Simulation summary

| Compound | Symmetry | Functional | Remark | Net magnetic moment [μB per formula unit] |
|---|---|---|---|---|
| CuZnS2 | P-6m2, hexagonal | r²SCAN+D3(BJ) | another spin order may be lower | 0.71 |